First-principles data

formula, space group, functional, volume of the conventional unit cell [Å³], number of atoms in the cell
Sr2Mg2Au2Si3Ge, C2, HSE03, 416.9, 20